Simulation summary

hexagonal Ag1 Bi1 Ca1 [P6$_3$mc]; r2SCAN; volume of the unit cell (6 atoms): 159.6 Å³
orthorhombic F1 K1 Nb2 O6 Sr1 [Immm]; r2SCAN; cell volume: 664.8 Å³; number of formula units Z: 4
monoclinic O5 Si1 Te1 [P2$_1$]; r2SCAN+rVV10; volume of the conventional unit cell (70 atoms): 830.2 Å³; volume per atom: 11.86 Å³
rhombohedral Cu1 Mn1 [R-3m]; PET-MAD-S 1.6 (machine-learned potential); unit cell volume (hexagonal axes): 66.45 Å³; number of atoms in the cell: 6